Simulation summary

tetragonal Y4La3 in I4/mmm by r2SCAN -> energy above the convex hull 26 meV per atom, E_coh per atom 4.01 eV/atom, electronic density of states at the Fermi level N(EF) 0.95 per eV per atom, γ_band 15.68 mJ/(mol K²), ρ 5.13 g/cm³
α-VBiPbO5 by r2SCAN -> molar heat capacity at constant volume at 50 K 51.2 J/(mol K), molar heat capacity at constant volume at 100 K 91.2 J/(mol K), molar heat capacity at constant volume at 200 K 136.0 J/(mol K), molar heat capacity at constant volume at 298 K 159.2 J/(mol K), molar heat capacity at constant volume at 600 K 185.6 J/(mol K), molar heat capacity at constant volume at 1000 K 194.4 J/(mol K)